When a self-trapped electron in Hf(HPO4)2·H2O [P21/c] is calculated with r2SCAN+rVV10, the self-trapping energy EST is 0.97 eV, the energy level below the conduction band minimum is 2.17 eV, the energy cost of the lattice distortion is 1.20 eV and the hopping barrier is 0.31 eV. We ran r2SCAN+rVV10 on a self-trapped hole in ZrS3 [P21/m] (remark: no self-trapped carrier was found) and found that its self-trapping energy EST is 0.00 eV. We ran DFT (r2SCAN) on a small electron polaron in copper niobium oxide CuNb3O8 [P21/c, no. 14] and found that its self-trapping energy EST is 0.13 eV, its energy level below the conduction band minimum is 0.42 eV and its energy cost of the lattice distortion is 0.29 eV. When a small electron polaron in BaGe4O9 [P321, no. 150] is calculated with DFT (r2SCAN) (remark: The perfect crystal gains by a distortion that a defect or a carrier set off in another calculation, so it is probably unstable at 0 K, and these numbers are for the undistorted form), the self-trapping energy EST is 0.09 eV, the energy level below the conduction band minimum is 2.36 eV and the energy cost of the lattice distortion is 2.27 eV.